Ca3Ni7Zn2 (C2/m), In substituting for Zn, 1 in 6 / optPBE-vdW (remark: doubtful: it includes the strain energy of another functional's geometry) / substitutional energy: 0.53 eV
β-(Al0.625Ga0.375)2O3/β-Al1.5In0.25Ga0.25O3 heterojunction on β-(Al0.625Ga0.375)2O3(010) / a dielectric-dependent hybrid + SOC (remark: this method failed a lab check: barrier for holes) / Ev(β-(Al0.625Ga0.375)2O3) - Ev(β-Al1.5In0.25Ga0.25O3): 0.123 eV
orthorhombic CaLu2O4 (No. 62), V_O, 4c site (0.49, 0.25, 0.29) / DD-RSH-CAM (remark: further charges may be stable) / (+1/+2) level relative to the valence band maximum: 3.92 eV / (+1/+2) level's depth below the conduction band minimum: 2.93 eV / (0/+1) level relative to the valence band maximum: 4.97 eV / (0/+1) level's depth below the conduction band minimum: 1.88 eV
triclinic C12H22Cl2CoN2O12 (No. 2) / r²SCAN+U+rVV10 / enthalpy of formation: -0.69 eV/atom
CuAl2Se4 (I-42m) / GGA-PBEsol / room-temperature resistivity: 46.3 μΩ cm
orthorhombic LaRh (110) surface (No. 63), outermost layer La, subsurface Rh / r²SCAN / Δz of surface La (positive away from the slab center): -0.15 Å
Zr6IrAl2 (P-62m) / r²SCAN / reflectance dip wavelength: 520 nm / reflectance at the dip: 51 %
Ti3Ir4Al8 (Fm-3m) / r²SCAN / stiffness coefficient c11: 287 GPa / stiffness coefficient c12: 121 GPa / stiffness coefficient c44: 118 GPa